{"compound": "Sr2CuO2Cl2", "space_group": "I4/mmm", "method": "DFT-r2SCAN", "net magnetic moment [μB/formula unit]": 0.00}
{"compound": "Na2SrGeSe4", "space_group": "I-42m, tetragonal", "method": "r2SCAN+rVV10", "net magnetic moment [μB/formula unit]": 0.00}
{"compound": "Sr2K2NiO2Te2", "space_group": "I4/mmm, tetragonal", "method": "DFT-PBEsol", "remark": "not the ground state", "net magnetic moment [μB/formula unit]": 1.34}
{"compound": "Ni2ZnGaGe2", "space_group": "R3m, rhombohedral", "method": "DFT-r2SCAN", "net magnetic moment [μB/formula unit]": 0.00}
{"compound": "Cr2SiO4", "space_group": "Fddd, orthorhombic", "method": "BEEF-vdW", "remark": "in its own antiferromagnetic order", "net magnetic moment [μB/formula unit]": 0.00}
{"compound": "1T-MnSe2", "space_group": "P-3m1", "method": "DFT-r2SCAN", "remark": "the magnetic order is undecided", "net magnetic moment [μB/formula unit]": 3.0}
{"compound": "Na2FeOsO6", "space_group": "C2/m, monoclinic", "method": "r2SCAN+U", "net magnetic moment [μB/formula unit]": 4.0}
{"compound": "AgScO2", "space_group": "P63/mmc, hexagonal", "method": "DFT-r2SCAN", "net magnetic moment [μB/formula unit]": 0.00}